Simulation summary

| formula | space group | system | functional | remark | net spin moment [μ_B/atom] |
|---|---|---|---|---|---|
| NiMnV$_{2}$O$_{7}$ | C2, no. 5 | - | r2SCAN+U | - | 0.00 |
| Na$_{2}$Ni$_{5}$O$_{10}$ | C2/m, no. 12 | - | r2SCAN+U | the magnetic order is undecided | 0.12 |
| Ti$_{2}$V$_{2}$Ga | C2/m, no. 12 | - | r2SCAN | - | 0.00 |
| HfTiV$_{4}$ | F$\bar{4}$3m, no. 216 | - | r2SCAN | - | 0.00 |
| Co$_{2}$Ga$_{2}$Se$_{5}$ | P$\bar{3}$m1, no. 164 | on the lattice of Mn2Ga2Se5 | HSE06 | - | 0.22 |
| MnFe2PdPt2 | P4mm | - | r2SCAN-L | not the ground state | 1.85 |
| CuMgGeO4 | Imma | - | r2SCAN | - | 0.14 |
| Mn$_{2}$HfSe$_{4}$ | P4$_{1}$22, no. 91 | - | r2SCAN | - | 0.00 |